| compound | symmetry | theory | remark | result |
|---|---|---|---|---|
| K2UAs2O9 | Pmmn | DFT-r2SCAN | - | conventional cell volume 939.7 Å³; number of formula units Z 4 |
| NiCN2 | P63/mmc | mBEEF | not the ground state; doubtful | conventional cell volume 75.58 Å³; number of atoms in the cell 8 |
| Ba2CuO2Cl | R-3m | DFT-PBEsol | - | conventional cell volume (hexagonal axes, Z = 3) 436.2 Å³ |
| ordered MoS1.5Se0.5 | P3m1 | GFN1-xTB (tight binding) | doubtful: it relaxed to a cell whose proportions differ from the given one's by over 8% | conventional cell volume 110.7 Å³; number of atoms in the cell 6; volume per atom 18.45 Å³ |
| Na2BeB6 | P4/mmm | DFT-PBE | - | conventional cell volume (9 atoms) 110.9 Å³ |
| WNi8 | I4/mmm | N12 | - | conventional cell volume 196.2 Å³; number of formula units Z 2 |
| Ga2Al3O8 | C2/m | MACE-MPA-0 (machine-learned potential) | - | conventional cell volume (26 atoms) 263.0 Å³ |
| B4 MgS | - | DFT-PBEsol | - | conventional cell volume (Z = 2) 90.08 Å³; volume per atom 22.52 Å³ |